Calculated properties

Crystal  Symmetry  Functional  Volume of the conventional unit cell [Å³]  Number of atoms in the cell
LiSrGdSe₃  C2/m  r2SCAN+rVV10  614.2  24